First-principles data

Q: What does r²SCAN give for SnMoO4 (I41md)?
A: The pressure derivative of the highest mode frequency is 5.7 cm-1/GPa, the −∂ln ν/∂ln V for the topmost phonon mode is 1.77, the minimum mode Grüneisen parameter for frequencies at or above 50 cm-1 is -5.1 and the bulk modulus of elasticity is 227 GPa.